monoclinic CsLiPu₂F₈ (space group P2/m)
functional: DFT-r2SCAN
volume: 17.2 Å³/atom